With r2SCAN+U, we obtain for MnGaMoO6 (P42nm) a calculated change in the smallest direct energy gap per unit volumetric strain of -2.27 eV, a d ln μ/d ln V of the magnetic moment μ of 0.65 and a bulk modulus of 232 GPa. Calculations on GaScAg2Se4 (I-4) with r2SCAN+rVV10 yield a calculated change in the smallest direct energy gap per unit volumetric strain of -2.16 eV and a bulk modulus of 57.8 GPa.